We ran MACE-MPA-0 (machine-learned potential) on ClO4Sb2Y (space group P4/mmm) and found that its cell volume is 126.2 Å³ and its number of atoms in the cell is 8.

We ran DFT (PBEsol) on AlGa2Sb3 (space group I-4m2) and found that its cell volume (12 atoms) is 346.1 Å³ and its volume per atom is 28.84 Å³.

We ran PET-OMat-S+D3(BJ) (machine-learned potential) on Hg3S2Te3Zn2 (space group Cm) and found that its cell volume is 568.4 Å³ and its number of formula units Z is 2.

When Ca3Ag2Au2 (space group Cmmm) is calculated with r2SCAN meta-GGA, the cell volume is 341.7 Å³ and the number of atoms in the cell is 14.

When LiO2Sb (space group P4mm) is calculated with rev-vdW-DF2, the cell volume (Z = 1) is 58.45 Å³.

When BiBr3 (space group C2/m) is calculated with DFT-LDA, the cell volume (16 atoms) is 519.5 Å³ and the volume per atom is 32.47 Å³.

We ran r2SCAN meta-GGA on Al2Ga2In3Sb7 (space group R3m) and found that its cell volume (hexagonal axes, 42 atoms) is 1332 Å³.

We ran r2SCAN meta-GGA on Fe2VSe4 (space group Cm) and found that its cell volume (14 atoms) is 269.4 Å³.

When MgHg2CdTe4 (space group I-42m) is calculated with r2SCAN meta-GGA, the cell volume (16 atoms) is 559.7 Å³.

When Ir2LaSiSn (space group I4mm) is calculated with HSE06 hybrid DFT, the cell volume (Z = 2) is 195.6 Å³.

We ran revPBE on C3Fe7 (space group Pnma) and found that its cell volume is 369.2 Å³ and its number of formula units Z is 4.

We ran PET-OMAD-S+D3(BJ) (machine-learned potential) on BiGaO6W (space group P312) and found that its cell volume (9 atoms) is 112.0 Å³.

We ran HSE06 hybrid DFT on Ga2Na2SeTe3 (space group C2) and found that its cell volume is 514.6 Å³ and its number of formula units Z is 2.

When PtS6Sn2 (space group C2/m) is calculated with HSE06+D3, the cell volume (18 atoms) is 395.1 Å³ and the volume per atom is 21.95 Å³.

When B6Ca10Ge16O51 (space group Pba2) is calculated with DFT (PBE), the cell volume is 1950 Å³ and the number of formula units Z is 2.

When GeHf2O8Si (space group I-4m2) is calculated with DFT (PBEsol), the cell volume is 268.6 Å³ and the number of formula units Z is 2.

When NbS4Sn (space group C2/m) is calculated with rev-vdW-DF2, the cell volume (Z = 2) is 259.4 Å³.

We ran HSE06 hybrid DFT on Br6Cs2CuLa (space group Fm-3m) and found that its cell volume (Z = 4) is 1441 Å³.

When Pt (space group R-3m) is calculated with PET-OMat-S (machine-learned potential), the cell volume (hexagonal axes) is 141.1 Å³ and the number of atoms in the cell is 9.

When HfOS3Zr (space group Amm2) is calculated with SevenNet-0 (machine-learned potential), the cell volume is 238.0 Å³ and the number of atoms in the cell is 12.

We ran MACE-MPA-0 (machine-learned potential) on In8P4As3Sb (space group P3m1) and found that its cell volume is 461.3 Å³ and its number of atoms in the cell is 16.

When Ba2ThHf6O16 (space group R-3) is calculated with r2SCAN meta-GGA, the cell volume (hexagonal axes) is 1017 Å³ and the number of atoms in the cell is 75.

When C10H5ClF2P2OS (space group P-1) is calculated with r²SCAN+D3(BJ), the cell volume (Z = 2) is 577.4 Å³.

When ZnInNO (space group Pmc21) is calculated with AM05, the cell volume (Z = 2) is 110.7 Å³.